DFT results

We ran r2SCAN on K₂PbP₂O₇ (P-1, No. 2) and found that its nearest neighbours (P–O) is 1.51 Å, its nearest neighbours (Pb–O) is 2.37 Å and its nearest neighbours (K–O) is 2.67 Å.

When NaMn₂Se₃ (P-3m1, No. 164) is calculated with r2SCAN, the nearest neighbours (Mn–Se) is 2.57 Å and the nearest neighbours (Na–Se) is 2.97 Å.

We ran r2SCAN on Li₂CuSn₂ (I4₁/amd, No. 141) and found that its nearest neighbours (Cu–Sn) is 2.62 Å and its nearest neighbours (Li–Cu) is 2.65 Å.

When Zr₂Pd₂Au (Cmcm, No. 63) is calculated with r2SCAN, the nearest neighbours (Zr–Pd) is 2.76 Å and the nearest neighbours (Zr–Au) is 2.89 Å.

When LiAcO₂ (Cmcm, No. 63) is calculated with r2SCAN, the nearest neighbours (Li–O) is 1.86 Å and the nearest neighbours (Ac–O) is 2.56 Å.

When CaCu₆Ga₄ (P-6m2, No. 187) is calculated with r2SCAN, the nearest neighbours (Cu–Ga) is 2.42 Å and the nearest neighbours (Ca–Ga) is 3.08 Å.

We ran r2SCAN on ScV₂Ga₄ (I4/mmm, No. 139) and found that its nearest neighbours (Ga–Ga) is 2.57 Å, its nearest neighbours (V–V) is 2.62 Å and its nearest neighbours (Sc–Ga) is 2.75 Å.

We ran r²SCAN+rVV10 on RbKNaBr3 (P21/m) and found that its nearest neighbours (Na–Br) is 2.87 Å, its nearest neighbours (K–Br) is 3.25 Å and its nearest neighbours (Rb–Br) is 3.43 Å.

When Ni7Au2 (P-31m) is calculated with r2SCAN, the nearest neighbours (Ni–Ni) is 2.39 Å and the nearest neighbours (Ni–Au) is 2.62 Å.

We ran r2SCAN on ErPtGe2 (Immm) and found that its nearest neighbours (Ge–Ge) is 2.36 Å, its nearest neighbours (Pt–Ge) is 2.47 Å and its nearest neighbours (Er–Ge) is 2.97 Å.

When C2O3F6 (P-1) is calculated with r²SCAN+rVV10, the nearest neighbours (C–F) is 1.32 Å, the nearest neighbours (C–O) is 1.39 Å and the nearest neighbours (O–O) is 1.43 Å.

When Cs4LaNp3O12 (I4/mmm) is calculated with r²SCAN+U, the nearest neighbours (Np–O) is 1.94 Å, the nearest neighbours (La–O) is 2.42 Å and the nearest neighbours (Cs–O) is 3.13 Å.

We ran r2SCAN on barium pentafluoroaluminate (C2/c, No. 15) and found that its nearest neighbours (Al–F) is 1.78 Å and its nearest neighbours (Ba–F) is 2.69 Å.

When NbS₄ (C2/c, No. 15) is calculated with r²SCAN+rVV10, the nearest neighbours (S–S) is 2.06 Å and the nearest neighbours (Nb–S) is 2.49 Å.

We ran r²SCAN+rVV10 on CdIn₂Br₂Cl₂ (C2/m, No. 12) and found that its nearest neighbours (Cd–Cl) is 2.64 Å, its nearest neighbours (Cd–Br) is 2.78 Å and its nearest neighbours (In–Cl) is 2.93 Å.

When La₈RuAg₂ (C2/m, No. 12) is calculated with r2SCAN, the nearest neighbours (La–Ru) is 2.67 Å, the nearest neighbours (La–Ag) is 3.13 Å and the nearest neighbours (La–La) is 3.35 Å.

We ran r2SCAN on Hf3ZnC2 (P63/mmc) and found that its nearest neighbours (Hf–C) is 2.23 Å and its nearest neighbours (Hf–Zn) is 2.96 Å.

We ran r2SCAN on Ce₂FePt₃Si₄ (P-4m2, No. 115) and found that its nearest neighbours (Pt–Si) is 2.43 Å, its nearest neighbours (Fe–Si) is 2.45 Å and its nearest neighbours (Ce–Si) is 3.23 Å.

We ran r²SCAN+rVV10 on NaAgPuBr6 (P-31c) and found that its nearest neighbours (Pu–Br) is 2.76 Å, its nearest neighbours (Ag–Br) is 2.84 Å and its nearest neighbours (Na–Br) is 2.91 Å.

We ran r2SCAN on NiPdZn₆ (P4/mmm, No. 123) and found that its nearest neighbours (Ni–Zn) is 2.60 Å, its nearest neighbours (Zn–Zn) is 2.60 Å and its nearest neighbours (Pd–Zn) is 2.66 Å.

We ran r²SCAN+U on Ba₃MnFe₂O₈ (P-3m1, No. 164) and found that its nearest neighbours (Fe–O) is 1.77 Å, its nearest neighbours (Mn–O) is 1.96 Å and its nearest neighbours (Ba–O) is 2.47 Å.

We ran r2SCAN on Sr₆MgAg₂ (Immm, No. 71) and found that its nearest neighbours (Ag–Ag) is 2.94 Å, its nearest neighbours (Sr–Ag) is 3.25 Å, its nearest neighbours (Mg–Ag) is 3.47 Å and its nearest neighbours (Sr–Mg) is 3.64 Å.

When Sr3Sn2O7 (Cmcm) is calculated with r2SCAN, the nearest neighbours (Sn–O) is 2.05 Å and the nearest neighbours (Sr–O) is 2.42 Å.

We ran r²SCAN+rVV10 on CsAu₂AsSe₄ (I222, No. 23) and found that its nearest neighbours (As–Se) is 2.36 Å, its nearest neighbours (Au–Se) is 2.42 Å and its nearest neighbours (Cs–Se) is 3.67 Å.

When Y₇Au₂Se₂ (Imm2, No. 44) is calculated with r2SCAN, the nearest neighbours (Y–Au) is 2.91 Å and the nearest neighbours (Y–Se) is 2.97 Å.

When Dy2BiO2 (I4/mmm) is calculated with r2SCAN, the nearest neighbours (Dy–O) is 2.22 Å and the nearest neighbours (Dy–Bi) is 3.54 Å.

We ran r²SCAN+U on Cu₂FeAlO₄ (P-3m1, No. 164) and found that its nearest neighbours (Cu–O) is 1.83 Å, its nearest neighbours (Al–O) is 1.94 Å and its nearest neighbours (Fe–O) is 2.01 Å.

When NaMo(SO₄)₂ (P-3, No. 147) is calculated with r²SCAN+U, the nearest neighbours (S–O) is 1.44 Å, the nearest neighbours (Mo–O) is 2.11 Å and the nearest neighbours (Na–O) is 2.84 Å.

We ran r²SCAN+rVV10 on Cs₃IF₂ (Immm, No. 71) and found that its nearest neighbours (Cs–F) is 2.82 Å and its nearest neighbours (Cs–I) is 3.89 Å.

We ran r²SCAN+rVV10 on K₂MgInCl₆ (R-3m, No. 166) and found that its nearest neighbours (Mg–Cl) is 2.35 Å, its nearest neighbours (In–Cl) is 2.51 Å and its nearest neighbours (K–Cl) is 3.17 Å.

When Ag₄IBrCl₂ (I-4, No. 82) is calculated with r²SCAN+rVV10, the nearest neighbours (Ag–Cl) is 2.58 Å, the nearest neighbours (Ag–Br) is 2.69 Å and the nearest neighbours (Ag–I) is 2.80 Å.

When Fe₃Rh₄Zn (Pmmm, No. 47) is calculated with r2SCAN, the nearest neighbours (Fe–Rh) is 2.55 Å and the nearest neighbours (Rh–Zn) is 2.59 Å.